DFT results

Dy5Bi4Te (space group I4/m) was studied in r²SCAN+rVV10 (remark: 100% if the elements aren't told apart), where its share of the equilibrium shape on its main form of face equals 67 %.